HSE06+D3 predicts that hP12-WB2 (P63/mmc) has an isotropic shear modulus of 270 GPa, an isotropic Young's modulus of 650 GPa, an isotropic Poisson's ratio of 0.205, an elastic constant C11 of 684 GPa, an elastic constant C12 of 159 GPa and an elastic constant C13 of 206 GPa.
r2SCAN meta-GGA predicts that Pd4Ba3P4 (C2/m, #12) has a bulk modulus of 75 GPa.
r2SCAN meta-GGA gives PtFeZr2Sb2 (I-42d, #122) a volume of 20 Å³ per atom.
r²SCAN with HSE06 band edges predicts that Sr-site Li in Sr6CaHfB6O18 (R-3, #148) (remark: further charges may be stable) has a transition level above valence band (0/-1) of 1.65 eV and a transition level below conduction band (0/-1) of 4.81 eV.
r²SCAN+rVV10 with HSE06 band edges predicts that Mg at an interstitial site in alpha-GeTe (R3m, #160) (optimal growth conditions for forming the defect) (remark: further charges may be stable) has a formation energy with Fermi level at valence band top (charge +2) of 1.76 eV, a formation energy with Fermi level at valence band top (charge +1) of 2.48 eV and a formation energy with Fermi level at valence band top (charge 0) of 3.21 eV.
r2SCAN meta-GGA gives the (100) surface of NaUO2(BO3) (Pbcm) (ending in Na over O) a surface energy of 0.4 J/m².
r2SCAN meta-GGA predicts that K2HgSnTe4 (I-42m) has a volume of 35 Å³ per atom.
r²SCANh, of the electrons alone, at long wavelengths gives SnHg2SiP4 (I-4, #82) a birefringence of 0.042 and a refractive index of 3.441.